{"compound": "CuCmOTe", "space_group": "P4/nmm", "method": "r2SCAN", "cell volume (8 atoms) [Å³]": 154.7}
{"compound": "Mg₃HfAu₄", "space_group": "P4/mmm", "method": "PET-OMAD-S (machine-learned potential)", "cell volume (Z = 1) [Å³]": 141.0}